ZrTiNi2Ge2 [P-4m2] | PBE0 | unit cell volume 93.98 Å³ | number of atoms in the cell 6 | volume per atom 15.66 Å³
YSn2N3 [P-3m1] | DFT (r2SCAN) | unit cell volume (Z = 1) 86.47 Å³ | volume per atom 14.41 Å³
YGa2 [P6/mmm] | PET-OMat-S (machine-learned potential) | unit cell volume (Z = 1) 63.41 Å³
Y2AgSi [Fm-3m] | rSCAN | unit cell volume 360.0 Å³ | number of formula units Z 4 | volume per atom 22.50 Å³